We ran DFT-r2SCAN on Gd3Ta12SbO36 (space group Cm) and found that its conventional cell volume is 1325 Å³ and its number of atoms in the cell is 104.